First-principles data

LaY9Si8 (space group P2_1) by r2SCAN => states at the Fermi level per eV per atom of its element (La 5d) 0.94, states at the Fermi level per eV per atom of its element (La 4f) 0.088, states at the Fermi level per eV per atom of its element (Y 4d) 0.97, states at the Fermi level per eV per atom of its element (Si 3p) 0.20
HfIrPdZn (space group I-4m2) by r2SCAN => states at the Fermi level per eV per atom of its element (Hf 5d) 0.45, states at the Fermi level per eV per atom of its element (Ir 5d) 0.17, states at the Fermi level per eV per atom of its element (Pd 4d) 0.096, states at the Fermi level per eV per atom of its element (Zn 3d) 0.009
Cs2MnTe3 (space group Cmcm) by r2SCAN+rVV10 => states at the Fermi level per eV per atom of its element (Mn 3d) 0.33, states at the Fermi level per eV per atom of its element (Te 5s) 0.011, states at the Fermi level per eV per atom of its element (Te 5p) 0.83
PaSc3Ru3 (space group R3m) by r2SCAN => states at the Fermi level per eV per atom of its element (Pa 6d) 0.24, states at the Fermi level per eV per atom of its element (Pa 5f) 0.38, states at the Fermi level per eV per atom of its element (Sc 3d) 0.40, states at the Fermi level per eV per atom of its element (Ru 4d) 0.20
TiSn (space group Pnma) by r2SCAN => states at the Fermi level per eV per atom of its element (Ti 3d) 0.54, states at the Fermi level per eV per atom of its element (Sn 5s) 0.004, states at the Fermi level per eV per atom of its element (Sn 5p) 0.047
Rb2BaInAs2 (space group Pmc21) by r2SCAN+rVV10 => states at the Fermi level per eV per atom of its element (Ba 5d) 0.15, states at the Fermi level per eV per atom of its element (In 5s) 0.18, states at the Fermi level per eV per atom of its element (In 5p) 0.28, states at the Fermi level per eV per atom of its element (As 4s) 0.020, states at the Fermi level per eV per atom of its element (As 4p) 0.27
ScMgZrCu (space group P4mm) by r2SCAN => states at the Fermi level per eV per atom of its element (Sc 3d) 1.05, states at the Fermi level per eV per atom of its element (Zr 4d) 1.68, states at the Fermi level per eV per atom of its element (Cu 3d) 0.086
Sr3FeRhO7 (space group I4mm) by r2SCAN+U => states at the Fermi level per eV per atom of its element (Sr 4d) 0.023, states at the Fermi level per eV per atom of its element (Fe 3d) 0.13, states at the Fermi level per eV per atom of its element (Rh 4d) 0.97, states at the Fermi level per eV per atom of its element (O 2p) 0.18
SrCa3Au2 (space group C2/m) by r2SCAN => states at the Fermi level per eV per atom of its element (Sr 4d) 0.69, states at the Fermi level per eV per atom of its element (Ca 3d) 0.56, states at the Fermi level per eV per atom of its element (Au 5d) 0.034
Ir5InGa4 (space group P4/mmm) by r2SCAN => states at the Fermi level per eV per atom of its element (Ir 5d) 0.39, states at the Fermi level per eV per atom of its element (In 5s) 0.022, states at the Fermi level per eV per atom of its element (In 5p) 0.12, states at the Fermi level per eV per atom of its element (Ga 4s) 0.034, states at the Fermi level per eV per atom of its element (Ga 4p) 0.086
PdAu6 (space group R-3m) by r2SCAN => states at the Fermi level per eV per atom of its element (Pd 4d) 0.34, states at the Fermi level per eV per atom of its element (Au 5d) 0.080
Ca2ScIn3 (space group Cmmm) by r2SCAN => states at the Fermi level per eV per atom of its element (Ca 3d) 0.30, states at the Fermi level per eV per atom of its element (Sc 3d) 0.89, states at the Fermi level per eV per atom of its element (In 5s) 0.036, states at the Fermi level per eV per atom of its element (In 5p) 0.35
Hf4BiAsP2 (space group P-6m2) by r2SCAN => states at the Fermi level per eV per atom of its element (Hf 5d) 0.36, states at the Fermi level per eV per atom of its element (Bi 6s) 0.008, states at the Fermi level per eV per atom of its element (Bi 6p) 0.033, states at the Fermi level per eV per atom of its element (As 4s) 0.003, states at the Fermi level per eV per atom of its element (As 4p) 0.030, states at the Fermi level per eV per atom of its element (P 3p) 0.021
Ca2Au5Ge3 (space group Ibam) by r2SCAN => states at the Fermi level per eV per atom of its element (Ca 3d) 0.29, states at the Fermi level per eV per atom of its element (Au 5d) 0.11, states at the Fermi level per eV per atom of its element (Ge 4s) 0.056, states at the Fermi level per eV per atom of its element (Ge 4p) 0.48
Y3Sc2Rh3 (space group Cmcm) by r2SCAN => states at the Fermi level per eV per atom of its element (Y 4d) 0.87, states at the Fermi level per eV per atom of its element (Sc 3d) 0.52, states at the Fermi level per eV per atom of its element (Rh 4d) 0.19
Hf2Rh9Sn (space group P4/mmm) by r2SCAN => states at the Fermi level per eV per atom of its element (Hf 5d) 0.39, states at the Fermi level per eV per atom of its element (Rh 4d) 0.71, states at the Fermi level per eV per atom of its element (Sn 5s) 0.078, states at the Fermi level per eV per atom of its element (Sn 5p) 0.22